Task: estimate the PBEsol result for AlGa3Sb4O16 (space group #5).
Answer: unit cell volume (48 atoms) 506.7 Å³

Q: What does SevenNet-l3i5 (machine-learned potential) give for CaZn2Sb2 (space group #164)?
A: The unit cell volume is 131.1 Å³, the number of atoms in the cell is 5 and the volume per atom is 26.23 Å³.

Task: estimate the PET-OMat-S (machine-learned potential) result for Cd4ZnHgSe5Te (space group #8).
Answer: unit cell volume (Z = 2) 718.8 Å³

Task: estimate the r²SCAN+U result for YFe2O4 (space group P21/m).
Answer: unit cell volume (Z = 2) 176.4 Å³ and volume per atom 12.60 Å³

Task: estimate the r2SCAN result for CdGaON (space group #29).
Answer: unit cell volume (16 atoms) 214.7 Å³ and volume per atom 13.42 Å³

Q: What does r²SCAN+U give for Ca2YFe3Sn2O12 (space group #1)?
A: The unit cell volume is 1011 Å³ and the number of atoms in the cell is 80.

Q: What does r²SCAN+SOC give for Na2SrSnBr6 (space group R3)?
A: The unit cell volume (hexagonal axes) is 997.2 Å³ and the number of atoms in the cell is 30.

Task: estimate the HSE06 result for Dion–Jacobson layered perovskite CsBa2Ta3O10.
Answer: unit cell volume (Z = 1) 250.4 Å³ and volume per atom 15.65 Å³